First-principles data

Crystal; Space group; Method; Result
WCrO6; Cmm2; DFT (PBE); volume of the unit cell (Z = 4) 436.0 Å³
W2Co; Fmmm; PET-OMAD-S (machine-learned potential); volume of the unit cell (Z = 4) 165.7 Å³
YCuSe2; P2/m; BLYP; "volume of the unit cell 201.3 Å³; number of formula units Z 2"
Cs2ZnSi; Cmcm; DFT (PBEsol); volume of the unit cell (Z = 4) 576.1 Å³
In4NPAs2; Pmm2; PET-OMAD-S (machine-learned potential); volume of the unit cell (8 atoms) 190.7 Å³
Mn2Ru2O7; Fd-3m; PBE+U; volume of the unit cell (88 atoms) 997.0 Å³
Ti2HfGa5; I4mm; DFT-LDA; "volume of the unit cell (Z = 2) 250.4 Å³; volume per atom 15.65 Å³"
TiVNb2N2; Imm2; DFT (PBEsol); volume of the unit cell (12 atoms) 150.6 Å³
Co3OsGa; Cm; DFT (PBEsol); volume of the unit cell (10 atoms) 114.5 Å³
LaY2ScO6; R3; DFT (PBE); "volume of the unit cell (hexagonal axes, Z = 3) 434.1 Å³; volume per atom 14.47 Å³"
Ti6BP2; P-62m; hybrid DFT (HSE06); "volume of the unit cell 123.8 Å³; number of atoms in the cell 9"
AlBPN; Pmc21; PET-OMat-S (machine-learned potential); volume of the unit cell (8 atoms) 93.58 Å³
Mn2V3O8; Pca21; r2SCAN+U; "volume of the unit cell 576.7 Å³; number of formula units Z 4"
Ba3BiAs; R-3; DFT (r2SCAN); volume of the unit cell (hexagonal axes, 30 atoms) 1467 Å³
Mg2CeCu9; P63/mmc; DFT-LDA; "volume of the unit cell 327.4 Å³; number of formula units Z 2; volume per atom 13.64 Å³"
Ti2Ni2Ga; P42/mnm; DFT (r2SCAN); "volume of the unit cell 272.6 Å³; number of atoms in the cell 20"